Calculated properties

At the rev-vdW-DF2 level, Ga₂SbS₄ [#87] (remark: doubtful: it includes the strain energy of another functional's geometry) shows a formation energy of -0.52 eV atom⁻¹.
At the r2SCAN+rVV10 level, Rh₂IrS₄ [#12] shows a formation energy of -0.44 eV atom⁻¹.
At the PET-OMat-S (machine-learned potential) level, Rb₂ZrSb₂ [#72] shows a formation energy of -0.49 eV atom⁻¹.
At the HSE06 hybrid DFT level, GeTa₈TeO₂₅ [#82] shows a formation energy of -2.59 eV atom⁻¹.
According to r2SCANh, Ag2S [P212121] has a formation energy of -0.14 eV atom⁻¹. Measurements on Ag2S (acanthite, P21/c) find a formation enthalpy of -32 kJ/mol, or -0.111 eV/atom (298.15 K).
According to r2SCAN meta-GGA, Ti₃As [#82] has a formation energy of -0.74 eV atom⁻¹.
At the r2SCAN meta-GGA level, Sc10Ag8SnSi [I4/mmm] shows a formation energy of -0.34 eV atom⁻¹.
According to rev-vdW-DF2, B₂NSb [#156] has a formation energy of 0.75 eV atom⁻¹.
According to GGA-PBEsol, TiMoPt₂ [#63] has a formation energy of -0.68 eV atom⁻¹.
At the r2SCAN meta-GGA level, Ti2Rh3 [Immm] shows a formation energy of -0.76 eV atom⁻¹.
According to r2SCAN+U, SrLaFeMoO₆ [#112] has a formation energy of -2.71 eV atom⁻¹.
According to r2SCAN meta-GGA, BaPdPtGa₃ [#63] has a formation energy of -0.66 eV atom⁻¹.
At the r2SCAN meta-GGA level, YNiGa [#189] shows a formation energy of -0.63 eV atom⁻¹.
According to r2SCAN+SOC, Au2HgSnS3Te [Cm] (remark: doubtful: it includes the strain energy of another functional's geometry) has a formation energy of -0.15 eV atom⁻¹.
According to r2SCAN meta-GGA, TaV₃W₄ [#47] has a formation energy of -0.06 eV atom⁻¹.
At the r2SCAN meta-GGA level, Tm5Zr3Ni16As12 [P-62m] shows a formation energy of -0.88 eV atom⁻¹.
According to r2SCAN meta-GGA, BaCu₂TiTe₄ [#152] has a formation energy of -0.80 eV atom⁻¹.
At the r2SCAN meta-GGA level, Sc₄CoGa₁₂ [#229] shows a formation energy of -0.51 eV atom⁻¹.
At the OFR2 level, Ir₂CuAl [#225] shows a formation energy of -0.37 eV atom⁻¹.
At the r2SCAN meta-GGA level, TaAlSi [#153] shows a formation energy of -0.35 eV atom⁻¹.
According to r2SCAN meta-GGA, Mn₃Zn₁₁ [#71] has a formation energy of -0.03 eV atom⁻¹.
At the r2SCAN meta-GGA level, Sr₂LaZn₃ [#65] shows a formation energy of -0.23 eV atom⁻¹.
At the GGA-PBEsol level, MnFe₂ [#63] shows a formation energy of -0.07 eV atom⁻¹.
According to r2SCAN+U, Ba₃CrNp₂O₉ [#8] has a formation energy of -3.19 eV atom⁻¹.